DFT results

## Al2Zn3 in R-3m, No. 166
r2SCAN meta-GGA results
worst-axis ρ_0λ: 7.75 ×10⁻¹⁶ Ω m²

## WMoSi4 in P4/mmm
r2SCAN meta-GGA results
worst-axis ρ_0λ: 59.9 ×10⁻¹⁶ Ω m²

## Ge4Ni4Sr3 in Immm, No. 71
r2SCAN meta-GGA results
worst-axis ρ_0λ: 57.8 ×10⁻¹⁶ Ω m²

## Au5InZn in Cmcm, No. 63
r2SCAN meta-GGA results
worst-axis ρ_0λ: 13.4 ×10⁻¹⁶ Ω m²

## MgHfZn4 in P6/mmm
r2SCAN meta-GGA results
worst-axis ρ_0λ: 14.0 ×10⁻¹⁶ Ω m²

## Hf4VRu5 in P4/mmm
r2SCAN meta-GGA results
worst-axis ρ_0λ: 33.4 ×10⁻¹⁶ Ω m²

## GeSb3Te6 in P21/m, No. 11
r2SCAN+rVV10 results
worst-axis ρ_0λ: 143 ×10⁻¹⁶ Ω m²

## AuMgPdPt in Pmmm, No. 47
r2SCAN meta-GGA results
worst-axis ρ_0λ: 10.6 ×10⁻¹⁶ Ω m²

## Zr2Ni14Si3 in R-3m
r2SCAN meta-GGA results
worst-axis ρ_0λ: 17.7 ×10⁻¹⁶ Ω m²

## MoCoRu2 in P4/mmm
r2SCAN meta-GGA results
worst-axis ρ_0λ: 9.00 ×10⁻¹⁶ Ω m²

## Mg3Pd4Sn in I4/mmm
r2SCAN meta-GGA results
worst-axis ρ_0λ: 10.1 ×10⁻¹⁶ Ω m²

## GaRh2Sc4 in R-3m, No. 166
r2SCAN meta-GGA results
worst-axis ρ_0λ: 22.5 ×10⁻¹⁶ Ω m²

## Ge2NOSr6 in P21/c, No. 14
r2SCAN+rVV10 results
worst-axis ρ_0λ: 36.1 ×10⁻¹⁶ Ω m²

## Pd3PtZr4 in Pm, No. 6
r2SCAN meta-GGA results
worst-axis ρ_0λ: 23.8 ×10⁻¹⁶ Ω m²

## Nb4Tc5Ti in P4/mmm, No. 123
r2SCAN meta-GGA results
worst-axis ρ_0λ: 15.1 ×10⁻¹⁶ Ω m²

## Ba3Au2Zn4 in C2/m
r2SCAN meta-GGA results
worst-axis ρ_0λ: 18.3 ×10⁻¹⁶ Ω m²